First-principles data

According to r2SCAN+rVV10, Ba4BiAsO in I4mm (at 300 K) has an intragrain lattice thermal conductivity along a for a grain size of 100 nm of 0.75 W/(m K), a grain-interior phonon thermal conductivity parallel to b at 100 nm grain size of 0.75 W/(m K) and a lattice thermal conductivity κ_L of an individual 100 nm crystallite along the c axis of 0.46 W/(m K).
According to DFT (r2SCAN), Nb2Si in P-62m has a reflection dip wavelength λ_dip of 420 nm and a R at the reflectance dip of 47 %.
At the r2SCAN+rVV10 level, ordered W0.5Mo0.5Te0.5Se0.5S in P3m1 shows a DOS at the Fermi level of 0.052 per eV per atom.
According to r2SCAN with HSE06 band edges, NbB2 on a BeTe(110) substrate (remark: this method failed a lab check: a barrier's change between two contacts on one III–V crystal; this method failed a lab check: a barrier's change between two nitrides or other such compounds on Si or Ge) has an n-type SBH of 1.57 eV and a p-type SBH of 0.839 eV.
According to DFT (r2SCAN), TiNi2Ir in P4/mmm has a Ni-projected spin moment magnitude from a calculation with spin-orbit coupling of 0.35 Bohr magnetons and a total m_s (with SOC) of 0.60 μB per formula unit.
At the SevenNet-l3i5 (machine-learned potential) level, ordered Pd3In1.5Ga0.5Hf in Cmmm shows a lowest zone-center optical phonon frequency (negative if imaginary) of -42.38 cm^-1.
According to r2SCAN shifted to the HSE06 gap, NaSrCoH6 in F-43m has a photon energy hν at the 10 per micron onset of direct absorption of 6.12 eV, a direct absorption coefficient at 589 nm of 0.00 per μm and an ideal solar cell efficiency η (thickness L = 0.5 μm, direct absorption) of 0.0 %.
At the DFT (r2SCAN) level, barium magnesium tantalate in P-3m1 shows a bulk modulus K of 146 GPa.
According to r2SCAN+rVV10 with HSE06 band edges, Se on Te's site in In2TeSe2 in I41md (in the growth that favours it most) has a ΔH_f (E_F = E_VBM + E_g/2) of 0.22 eV.
According to r2SCAN+rVV10, Ta2NiS6 in C2/m has a bulk modulus K of 48 GPa.
According to DFT (r2SCAN), BaCaMgF6 in P-31c has an energy separation ΔE to the next valence band of 0.00 eV.
At the DFT (LDA) level, CoFe3 in R-3m (remark: doubtful: it includes the strain energy of another functional's geometry) shows a formation enthalpy of 0.0 eV/atom.